We ran r2SCAN on CGd3O2 [Immm] and found that its formation energy is -2.28 eV per atom.